With EAM (force field), we obtain for Co4AgCu in Amm2 a unit cell volume (Z = 2) of 148.9 Å³. With PBEsol, we obtain for SrAl2HfO6 in I-42m a unit cell volume (Z = 2) of 201.1 Å³. With HSE06, we obtain for TiSi3O8 in P-4 a unit cell volume of 209.4 Å³ and a number of atoms in the cell of 12. With r²SCAN+rVV10, we obtain for Li3SbS3 in R3c a unit cell volume (hexagonal axes) of 820.3 Å³, a number of atoms in the cell of 42 and a volume per atom of 19.53 Å³. With PET-MAD-S 1.6 (machine-learned potential), we obtain for ordered Zr0.5Ti0.5As in P6_3mc a unit cell volume of 151.6 Å³ and a number of atoms in the cell of 8. Calculations on Cd6SSe5 in P3m1 with PET-MAD-S 1.6 (machine-learned potential) yield a unit cell volume (12 atoms) of 338.6 Å³. Calculations on CaCuAs in I4_1md with MACE-MPA-0 (machine-learned potential) yield a unit cell volume (12 atoms) of 247.0 Å³. Calculations on In3SbS2 in Pmn2_1 with r²SCAN+rVV10 yield a unit cell volume (12 atoms) of 294.5 Å³. Calculations on Ti4Mn4Al in R-3 with r2SCAN yield a unit cell volume (hexagonal axes, Z = 6) of 791.6 Å³. Calculations on rhombohedral Bi2Se3 in R-3m with PET-OMAD-S+D3(BJ) (machine-learned potential) yield a unit cell volume (hexagonal axes) of 398.5 Å³, a number of atoms in the cell of 15 and a volume per atom of 26.57 Å³. Calculations on PbZr3O8 in Cmmm with PBEsol yield a unit cell volume of 314.4 Å³ and a number of atoms in the cell of 24. With r2SCAN, we obtain for Na2Ga2O2SSe in Pm a unit cell volume (Z = 1) of 152.9 Å³. Calculations on CdMoN2 in P6_3/mmc with AM05 yield a unit cell volume of 89.41 Å³ and a number of formula units Z of 2. Calculations on MgZrCo2 in Fm-3m with LDA yield a unit cell volume (Z = 4) of 218.1 Å³. With PET-OMat-S (machine-learned potential), we obtain for cubic TaC a unit cell volume of 89.77 Å³ and a number of formula units Z of 4. With PET-OMat-S (machine-learned potential), we obtain for Hf4Nb3 in Imm2 a unit cell volume of 289.5 Å³, a number of atoms in the cell of 14 and a volume per atom of 20.68 Å³.